crystal, symmetry, system, method, remark, result
Ba2VN3, No. 64, substitutional W on the vanadium site (W_V), r2SCAN with HSE06 band edges, further charges may be stable, number of singly occupied orbitals in the +1 charge state 0.00; number of singly occupied orbitals in the 0 charge state 1
"CdSe–Zn0.4375Cd0.1875Mg0.375Se heterointerface, coherently strained to (001)-oriented InP", -, -, HSE06 + spin-orbit coupling, -, CBO (second layer relative to the first layer) 0.750 eV; VBO (first layer relative to the second layer) 0.373 eV; calculated E_g(first layer) 1.30 eV; calculated E_g(second layer) 2.43 eV
Hg3In6P5S4, No. 119, -, r2SCAN+rVV10, -, mass per unit volume 5.59 g cm⁻³; decomposition energy ΔE_d (compound minus competing phases) 112 meV per atom; energy of cohesion 2.98 eV per atom; total density of states (TDOS) at E_F 0.18 per eV per atom
C2H9NO6P2, No. 2, holes, r2SCAN + spin-orbit coupling, -, absolute Seebeck coefficient S(T = 600 K) at doping level N = 1e+18 cm⁻³ 742 μV K⁻¹; absolute Seebeck coefficient S(T = 600 K) at doping level N = 1e+19 cm⁻³ 544 μV K⁻¹; absolute Seebeck coefficient S(T = 600 K) at doping level N = 1e+20 cm⁻³ 346 μV K⁻¹; absolute Seebeck coefficient S(T = 600 K) at doping level N = 1e+21 cm⁻³ 153 μV K⁻¹
Ti2Co2PdAl5, No. 127, -, r²SCAN, -, ratio of absorption cross-section to particle volume for a small sphere suspended in water at wavelengths of 400 to 700 nm 15 μm²/μm³; ratio of absorption cross-section to particle volume for a small sphere suspended in water at wavelengths of 700 to 1350 nm 4.0 μm²/μm³
La7CoPt4, No. 8, -, r²SCAN, -, compression modulus 55 GPa
CoNiAl2, Cm, -, PBEsol, -, enthalpy of formation -0.5 eV per atom
K2NiF4-type Ca2GeO4, I4/mmm, "O vacancy, site 4e at 0 0 0.16", r2SCAN with HSE06 band edges, further charges may be stable, E(2+/0) - E_VBM 3.06 eV; E_CBM - E(2+/0) 2.03 eV
BaPt5Si12, No. 12, -, r²SCAN, -, g(E_F) 0.17 per eV per atom
LaRh2Ga2, No. 129, -, r²SCAN, -, unscreened plasma energy of the conduction electrons 3.82 eV; smallest principal Drude plasma energy ħω_p 2.78 eV; ħω of the lowest plasmon 13.33 eV; solar absorptivity of the opaque material 40 %; T_lum (film thickness 10 nm) 23 %; width of the hyperbolic region 0.00 eV
Nb3Mo3NiAl, No. 25, -, PBEsol, without LO-TO splitting, highest Γ-point phonon frequency 349 1/cm
KPuBr4, C2/m, -, r2SCAN+rVV10 shifted to the HSE06 gap, -, refractive index extrapolated to infinite wavelength 1.73; ε_inf 2.99; refractive index at 589 nm 1.76; long-wavelength Δn 0.063; birefringence at 589 nm 0.068; Abbe number 36
In(101)/Zr2InN(0001) interface, -, -, r2SCAN+rVV10, -, W_sep 3.34 J/m2; minimum atom–atom distance between film and substrate 3.10 Å; ΔΦ (film relative to the substrate) -0.549 eV
Na2Mn2VSe6, C2/m, -, HSE06, -, calculated E_g (one spin channel) 2.28 eV
HfRhPdPt, No. 47, -, r²SCAN, -, 44 component of the elastic stiffness tensor in Voigt notation 129 GPa; 55 component of the elastic stiffness tensor in Voigt notation 130 GPa; 66 component of the elastic stiffness tensor in Voigt notation 126 GPa
Mn3O4F2, No. 14, -, r2SCAN+U, -, magnetic moment 1.2 Bohr magnetons per atom
ThHf2O6, Pbcn, "(311) surface, against: GaN", "HSE06, as a correction to r2SCAN", -, E_vac − E_VBM (HSE06) 7.84 eV; surface EA (HSE06) 1.28 eV
InGa2BAs4, No. 25, -, evGW0@r2SCAN, -, calculated energy band gap 0.8 eV
rhombohedral DyOF, -, "substitutional S on the F site (S_F), in the growth that favours it most", r2SCAN with HSE06 band edges, further charges may be stable, defect formation enthalpy with the Fermi energy at midgap 2.75 eV
Sr3MgAs6O18I2, No. 143, -, "r2SCAN+rVV10, harmonic", -, "min. optical phonon freq. at Γ (DFT-r2SCAN, neg. if imag.) 28 1/cm; ω_max(Γ) (r2SCAN, no LO-TO splitting) 791 1/cm; r2SCAN frequency of the softest cell-doubling mode (imaginary shown as negative) 9 1/cm; most negative vibrational frequency with the r2SCAN meta-GGA (0 if all frequencies are real) 0 1/cm; highest phonon frequency calculated with r2SCAN 793 1/cm; phonon DOS centroid (r2SCAN) 403 1/cm"
HfZr3C2, No. 164, no spin, r²SCAN, -, mass per unit volume 7.66 g cm⁻³; energy of cohesion 7.15 eV per atom
V12PdGe3, No. 47, -, r²SCAN, -, enthalpy of formation -0.3 eV per atom
Mn3Ti3S8, No. 166, -, r²SCAN, -, avg. Bader charge (Mn) 1.26 e; avg. Bader charge (Ti) 1.80 e; avg. Bader charge (S) -1.15 e
LaNi2GeSb, No. 129, -, PET-OMat-S (machine-learned potential), -, mean atomic volume 19 Å3/atom
Ta5Cu, No. 123, -, vdW-DF2, -, electronic density of states near the Fermi level (within about 0.4 eV) 1.029 states/eV per atom
InTaF6, No. 148, -, LDA, -, mean atomic volume 23 Å3/atom
Mg2InPN4, No. 31, electrons, HSE06 + spin-orbit coupling, -, absolute Seebeck coefficient S(T = 900 K) at doping level N = 1e+18 cm⁻³ -488 μV K⁻¹; absolute Seebeck coefficient S(T = 900 K) at doping level N = 1e+19 cm⁻³ -293 μV K⁻¹; absolute Seebeck coefficient S(T = 900 K) at doping level N = 1e+20 cm⁻³ -122 μV K⁻¹
Mg4HgSTe4, R3m, -, PET-OMAD-S (machine-learned potential), without LO-TO splitting, highest Γ-point phonon frequency 350 1/cm
Pb2CdO2I2, C2/m, -, r2SCAN+rVV10, -, vertical distance between the top and bottom atoms of a layer 4.50 Å; bulk interlayer spacing 7.06 Å; shortest interatomic distance between layers 3.91 Å
BaNiGe(100) surface, No. 62, 8.8 Å film, optB88-vdW, doubtful: it includes the strain energy of another functional's geometry, surface energy per unit area 0.9 J/m2
Sr3In2As4, C2/m, -, r2SCAN+rVV10, -, energy separation between the two highest valence bands 0.24 eV
MgBeSn2P4, No. 82, H interstitial (H_i), "r2SCAN, against HSE06's band edges", -, donor ionization energy 0.57 eV; ionisation energy of the defect's deepest level with respect to the closer band edge 0.57 eV; acceptor ionization energy 1.30 eV; formation energy of H_i⁺ at the VBM 0.56 eV